Task: estimate the DFT-r2SCAN result for Zr4PdAu in P4/mmm, tetragonal.
Answer: unit cell volume (Z = 1) 123.5 Å³

Q: What does PET-MAD-S 1.6 (machine-learned potential) give for In2BSbAs2 in Imm2, orthorhombic?
A: The unit cell volume (Z = 2) is 295.6 Å³.

Task: estimate the DFT-HSE06 result for UPt2 in Cmcm, orthorhombic (remark: doubtful).
Answer: unit cell volume 236.2 Å³ and number of formula units Z 4

Task: estimate the PET-MAD-S 1.6 (machine-learned potential) result for Li2SrNb2O7 in Cmcm, orthorhombic.
Answer: unit cell volume 561.1 Å³ and number of atoms in the cell 48

Task: estimate the DFT-r2SCAN result for TiWCSi in R3m, rhombohedral.
Answer: unit cell volume (hexagonal axes) 156.8 Å³, number of formula units Z 3 and volume per atom 13.06 Å³

Q: What does DFT-r2SCAN give for Sr2CdS2F2 in P42/nmc?
A: The unit cell volume is 288.1 Å³ and the number of formula units Z is 2.

Q: What does PET-OMat-S (machine-learned potential) give for wurtzite ZnTe in P63mc, hexagonal?
A: The unit cell volume is 118.3 Å³ and the number of formula units Z is 2.

Task: estimate the DFT-r2SCAN result for IrCu in P4/mmm, tetragonal.
Answer: unit cell volume 26.06 Å³ and number of atoms in the cell 2

Task: estimate the PBE+D3(BJ) result for ScTaSe2Te2 in P3m1.
Answer: unit cell volume 149.6 Å³ and number of formula units Z 1

Q: What does DFT-HSE06 give for ordered LiAgZnGe0.5Si0.5O4 in P21, monoclinic?
A: The unit cell volume is 388.5 Å³, the number of atoms in the cell is 32 and the volume per atom is 12.14 Å³.

Q: What does r2SCAN+rVV10 give for TlC4F in P1, triclinic?
A: The unit cell volume (Z = 3) is 244.6 Å³.

Q: What does DFT-PBEsol give for Sn3MgSSe3 in R3m, rhombohedral?
A: The unit cell volume (hexagonal axes) is 584.1 Å³ and the number of atoms in the cell is 24.